monoclinic CoS₂ [C2/m]
functional: r2SCAN
Drude plasma frequency: 1.78 eV
rms Fermi velocity ⟨v_F²⟩^(1/2): 2.96 ×10⁵ m/s
λ × ρ0: 49.4 ×10⁻¹⁶ Ω m²
minimum plasma frequency: 0.84 eV
largest intraband plasma frequency: 2.57 eV
product of resistivity and electron mean free path along the most favourable axis: 24.3 ×10⁻¹⁶ Ω m²

trigonal CsRbPtC₂ [P3m1]
functional: PBEsol
bulk elastic modulus: 39 GPa